Simulation summary

r2SCAN+D3(BJ)-ATM gives Sb2OSSe (C2/m) a volume of the conventional unit cell of 460.1 Å³, a number of atoms in the cell of 20 and a volume per atom of 23.01 Å³.

r2SCAN meta-GGA predicts that monoclinic Be₂PO₄F (Cc) has a cell volume (Z = 4) of 323.8 Å³.

r2SCAN0 predicts that NaLiHSiB3O8 (P21/c) has a unit cell volume (60 atoms) of 582.6 Å³ and a volume per atom of 9.710 Å³.

optB88-vdW predicts that tetragonal Al₂CTe (I-42d) has a cell volume V of 303.2 Å³ and a number of atoms in the cell of 16.

r2SCAN meta-GGA predicts that CaAuP (I-4m2) has a unit cell volume of 255.1 Å³ and a number of atoms in the cell of 12.

DFT (PBEsol) predicts that orthorhombic SnCaSSe (Pmm2) has a conventional cell volume (4 atoms) of 98.38 Å³ and a volume per atom of 24.60 Å³.

r2SCAN+rVV10 gives monoclinic Cd₉O₂S₇ (P2₁) a conventional cell volume (36 atoms) of 816.5 Å³ and a volume per atom of 22.68 Å³.

r2SCAN meta-GGA predicts that hexagonal MoNbN₂ (P-6m2) has a cell volume V of 83.26 Å³ and a number of formula units Z of 2.